Crystal & Symmetry & Case & Theory & Donor level below the CBM [eV] & Acceptor level position above E_v [eV] & Energy separation between the deepest defect level and the nearest band edge [eV] \\
\hline
ordered BeSnAs0.5P1.5 & No. 5 & point defect Ga_P & r2SCAN, against HSE06's band edges & 1.25 & 0.89 & 0.59 \\
MgCd2Te3 & No. 9 & point defect C_i & r2SCAN+rVV10, against HSE06's band edges & 1.53 & 1.85 & 0.62 \\